First-principles data

Cu2AuZn2 (space group P4/mbm) by r²SCAN => distance to the convex hull 67 meV per atom, cohesive energy E_c 2.91 eV per atom, D(E_F) 0.25 per eV per atom, unrenormalized Sommerfeld coefficient γ_0 3.00 mJ/(mol K²), ρ 11.08 g/cc, ΔH_f (incl. SOC) -0.082 eV per atom
Li2Lu2Y4N7 (space group R-3m) by a learned potential, harmonic, on a structure that the potential relaxed and DFT didn't => ω_upper/ω_lower of the lowest phonon gap (MLIP, 1 if none) 1, ZPE (MLIP) 59.1 meV per atom, MLIP vibrational entropy S_vib at 298 K 302 J/(mol K)
amorphous Fe72Zr13Si15 alloy (at.%) by r²SCAN (remark: a learned potential made the glass) => vibrational entropy at 300 K 3.52 k_B per atom, phonon zero-point energy 38.2 meV per atom
Sr2Cu4ZnSi3 (space group P-4m2) by r²SCAN => distance to the convex hull 55 meV per atom, cohesive energy E_c 3.77 eV per atom, D(E_F) 0.43 per eV per atom, unrenormalized Sommerfeld coefficient γ_0 10.0 mJ/(mol K²), ρ 5.51 g/cc
CmB4O8 (space group C2/c) by r²SCAN => distance to the convex hull 81 meV per atom, cohesive energy E_c 6.60 eV per atom, D(E_F) 0.25 per eV per atom, unrenormalized Sommerfeld coefficient γ_0 0.70 ×10⁻⁴ k_B/K per atom, ρ 6.20 g/cc, total magnetization 6 μB per formula unit
Hf3AlC2 MAX phase by r²SCAN, harmonic => vibrational contribution to the entropy at 298 K using the r²SCAN functional 144.6 J/(mol K), r2SCAN frequency of the highest-lying Γ phonon before the LO-TO correction 624 cm⁻¹, max. imag. phonon freq. (r2SCAN, listed as negative, 0 if none) 0 cm⁻¹, lowest Γ-point optical phonon frequency (r2SCAN, negative if imaginary) 43 cm⁻¹, r²SCAN mean phonon frequency 305 cm⁻¹, vibrational zero-point energy at the r²SCAN level 56.6 meV per atom
C10H8MnO6 (space group C2/c) by r²SCAN+rVV10 => heat capacity at constant volume (50 K) 55 J/(mol K), heat capacity at constant volume (100 K) 115 J/(mol K), heat capacity at constant volume (200 K) 198 J/(mol K), heat capacity at constant volume (298 K) 262 J/(mol K), heat capacity at constant volume (600 K) 408 J/(mol K), heat capacity at constant volume (1000 K) 503 J/(mol K)
Ba3LaTi2O9 (space group P-3m1) by r²SCAN => distance to the convex hull 94 meV per atom, cohesive energy E_c 6.20 eV per atom, D(E_F) 0.35 per eV per atom, unrenormalized Sommerfeld coefficient γ_0 12.3 mJ/(mol K²), ρ 5.79 g/cc
La2PdS5 (space group Pc) by PET-MAD, harmonic, at constant volume, on a structure that the potential relaxed and DFT didn't => harmonic heat capacity at 298 K by a learned potential 183.2 J/(mol K)
ordered Zr0.5Ti0.5 (space group P4/mmm) by PBEsol => average linear thermal expansion coefficient at 300 K 7.875 ×10⁻⁶ K⁻¹, Grüneisen constant γ at 300 K 1.137, heat capacity at constant pressure (300 K) 25.38 J/(mol K), entropy (298.15 K) 39.68 J/(mol K)
Li3CeZr2S6 (space group C2/m) by r²SCAN => distance to the convex hull 66 meV per atom, cohesive energy E_c 4.96 eV per atom, D(E_F) 0.53 per eV per atom, unrenormalized Sommerfeld coefficient γ_0 15.0 mJ/(mol K²), ρ 3.87 g/cc
WRu3 (space group P63/mmc) by PBEsol+DMFT => electronic specific-heat coefficient γ 11.156 mJ/(mol K²)